First-principles data

CaSnO3 (space group No. 148), carriers: electrons / a thermal average over PBEsol's bands (fitted to HSE06's) / electrons' conductivity mass on HSE06's bands: 0.395 mₑ